DFT results

crystal; symmetry; system; theory; thermopower at 900 K for a doping level of 1e+18 cm⁻³ [μV K⁻¹]; thermopower at 900 K for a doping level of 1e+19 cm⁻³ [μV K⁻¹]; thermopower at 900 K for a doping level of 1e+20 cm⁻³ [μV K⁻¹]; thermopower at 900 K for a doping level of 1e+21 cm⁻³ [μV K⁻¹]
triclinic KSn(SO4)F; P-1, No. 2; hole transport; HSE06+SOC; 687; 488; 293; 115